HfSeS on SnS was studied in HSE06 with r2SCAN's spin-orbit shift, where its calculated energy gap of SnS equals 2.13 eV and its calculated energy gap of HfSeS equals 1.41 eV.